## monoclinic ZnCr₃O(PO₄)₃ (P2₁/m, #11)
r²SCAN+U results
energy above hull: 73 meV/atom
density: 3.75 g/cm³

## orthorhombic cesium pertechnetate (Pnma, #62)
r²SCAN + spin-orbit coupling results
r2SCAN gap with the coupling: 4.04 eV